We ran r²SCAN+U on Cr2Te4O11 (P21/c, #14) and found that its distance to the next valence band of its spin is 0.00 eV.